compound & symmetry & functional & result \\
\hline
CdZnSe2 & Cm & r2SCAN and r2SCAN+rVV10 & max. EO coefficient rij 3.72 pm/V; (n³r)_max 62.2 pm/V; max. EO figure of merit n³r/εr (εr parallel to the field) 6.40 pm/V \\
α-BIBO & C2 & DFT-r2SCAN & max. EO coefficient rij 5.40 pm/V; (n³r)_max 34.0 pm/V; max. EO figure of merit n³r/εr (εr parallel to the field) 4.31 pm/V \\
BiSeO3Cl & P2_12_12_1 & DFT-r2SCAN & max. EO coefficient rij 4.00 pm/V; (n³r)_max 30.8 pm/V; max. EO figure of merit n³r/εr (εr parallel to the field) 1.86 pm/V \\
TaMgLaCaO6 & Pc & DFT-r2SCAN & max. EO coefficient rij 3.87 pm/V; (n³r)_max 32.5 pm/V; max. EO figure of merit n³r/εr (εr parallel to the field) 1.38 pm/V \\
ordered CuIn0.5Al0.5S2 & I-42m & DFT-r2SCAN & max. EO coefficient rij 0.71 pm/V; (n³r)_max 12.8 pm/V; max. EO figure of merit n³r/εr (εr parallel to the field) 1.32 pm/V \\
half-Heusler LuNiSb & F-43m & DFT-r2SCAN & max. EO coefficient rij 2.77 pm/V; (n³r)_max 190 pm/V; max. EO figure of merit n³r/εr (εr parallel to the field) 9.66 pm/V; index of refraction 4.094 \\